{"compound": "Cu3Na3SeS2", "space_group": "Cmcm", "method": "r2SCAN with spin-orbit coupling", "spin splitting at the top of the valence band with the r2SCAN meta-GGA [meV]": 0.000, "VBM k-linear spin-splitting strength (r2SCAN+SOC) [eV Å]": 0.00, "r2SCAN Rashba fraction of the VBM spin texture [%]": 0.00, "spin splitting at the bottom of the conduction band with the r2SCAN meta-GGA [meV]": 0.000, "CBM k-linear spin-splitting strength (r2SCAN+SOC) [eV Å]": 0.00}